formula  space group  system  method  remark  calculated energy band gap [eV]  lab value
ordered NaMg0.5Cd0.5F3  R3  -  GW (G0W0@PBEsol)  -  8.0  -
Mn3B2(101) surface  P4/mbm  7.7 Å thick film  HSE06  -  0.0  -
Sr2Pt2O7  Fd-3m  -  r²SCAN  -  0.0  -
Pt2NiAl3  P4/mmm  -  GGA-PBEsol  -  0.0  -
La3Co2Zn9  Immm  -  r²SCAN  -  0.0  -
W4Se5Te3  P3m1  -  r2SCAN+D3(BJ)  doubtful: the gap is so narrow that the bands may be crossed or inverted  0.1  -
MnRh4Ir  Cmmm  -  r²SCAN  -  0.0  -
Fr4CdNi3F12  R-3m  -  HSE06  -  5.5  -
ordered Cd0.125Zn0.875O2  R-3  -  r2SCANh  -  3.9  -
LaNiAs  I41md  on the lattice of LaPtAs  HSE06  -  0.0  -
ScMnFe2C  P4/mmm  -  HSE06  -  0.0  -
HfV2O6  C2/m  -  HSE06  -  2.8  -
Ag8SiSe6  Pmn21  -  r²SCAN  -  0.5  Ag8SiSe6 (β''): optical gap = 0.97 eV (295 K, absorption edge)
K2LaPaTe4  P2/m  -  HSE06  -  0.0  -
ZnIn2O4  Cmcm  -  HSE06  -  2.3  -
Cs2Ag2PuTe4  C2/m  -  HSE06  HSE06 closes the semilocal gap, though in our runs on magnetic salts it nearly always widened so narrow a gap, so its electrons may have settled in another state  0.0  -
Cs2TcBr6  Fm-3m  -  HSE06  -  2.7  -
Y3Cu2Zn4  C2/m  -  HSE03  -  0.0  -
C6H4N4O3Zn  P21/c  -  HSE06  -  4.2  -
CaTiO3  Pbcm  -  r2SCANh  -  3.9  CaTiO3 (perovskite): band gap = 3.5 eV (approximate value)
RbTlTe2Se4  I-42m  -  HSE06  -  0.0  -
Sc4Pd3Zn  P4/mmm  -  HSE06  -  0.0  -
ScTe2  Immm  -  HSE06 with spin-orbit coupling  -  0.0  -
MnPb4  Im-3m  -  HSE06  -  0.0  -